First-principles data

Task: estimate the r²SCAN + spin-orbit coupling result for mobile electrons in wurtzstannite copper zinc tin sulfide (remark: The undoped crystal's own electrons and holes change the coefficient by 10 μV/K or more up to 10¹⁸ per cm³ at 600 K and up to 10¹⁹ at 900 K, and the second set's often at heavier doping and lower temperature too. Those values hang on the gap, and on giving electrons and holes the same relaxation time. r2SCAN usually makes a gap too narrow. HSE06 gives these bands a gap of 1.22 eV).
Answer: Seebeck coefficient at 300 K (doping 1e+18 per cm³) -237 μV/K, Seebeck coefficient at 300 K (doping 1e+19 per cm³) -89 μV/K and Seebeck coefficient at 300 K (doping 1e+20 per cm³) -30 μV/K

Q: What does DFT-r2SCAN give for Mg₂Cs₃H₇ (I4/mmm)?
A: The mean Bader basin volume (Cs) is 34.9 Å³, the mean Bader basin volume (Mg) is 6.6 Å³ and the mean Bader basin volume (H) is 13.5 Å³.